First-principles data

1. AgAlHfPd (space group F4̄3m, #216): MACE-MPA-0 (machine-learned potential) isotropic shear modulus μ (Hill approximation) 25.00 GPa, Hill-averaged Young's modulus 70.75 GPa, c11 149.4 GPa, c12 133.9 GPa, c44 51.82 GPa, Poisson's ratio ν_H in the Hill approximation 0.415
2. Ba₃O₆W (space group R3̄, #148): PET-OMat-S (machine-learned potential) isotropic shear modulus μ (Hill approximation) 25.64 GPa, Hill-averaged Young's modulus 69.54 GPa, c11 124.2 GPa, c12 59.58 GPa, c13 61.77 GPa, c33 110.9 GPa
3. Mg₂SSeTe₂Zn₂ (space group Pm, #6): PET-MAD-S 1.6 (machine-learned potential) isotropic shear modulus μ (Hill approximation) 21.30 GPa, Hill-averaged Young's modulus 55.66 GPa, highest Gamma-point phonon wavenumber of the calculated cell 344.0 cm^-1, enthalpy of mixing ΔH_mix from the Pmm2 end members Mg₂Zn₂STe₃ and Mg₂Zn₂SSe₃ 7.933 meV per atom, Poisson's ratio ν_H in the Hill approximation 0.306, longitudinal acoustic velocity (polycrystalline average) 4.235 km s⁻¹
4. O₅S₃Sc₄ (space group Cm, #8): SevenNet-0 (machine-learned potential) isotropic shear modulus μ (Hill approximation) 25.96 GPa, Hill-averaged Young's modulus 68.23 GPa, highest Gamma-point phonon wavenumber of the calculated cell 664.8 cm^-1, Poisson's ratio ν_H in the Hill approximation 0.314, longitudinal acoustic velocity (polycrystalline average) 5.686 km s⁻¹, S-wave velocity of the polycrystalline material 2.960 km s⁻¹